| Crystal | Symmetry | Method | Result |
|---|---|---|---|
| Y3NiGa3Si2 | P-62m | MS-B86bl | density of states within about 0.2 eV of the Fermi energy 0.454 states/eV per atom |
| Pd$_{3}$Se$_{2}$ | #155 | r2SCAN | density of states within about 0.2 eV of the Fermi energy 0.370 states/eV per atom; Drude plasma energy ħω_p averaged over directions 3.405 eV; ħω_p,ab 3.358 eV; ħω_p,c 3.499 eV; (ρλ)_avg over directions 21.78 10⁻¹⁶ Ω m²; ρ$_{0λ}$ within the basal plane 21.74 10⁻¹⁶ Ω m² |